## L12 Mn<sub>3</sub>Sb in Pm-3m
DFT (r2SCAN) results
bulk modulus: 71 GPa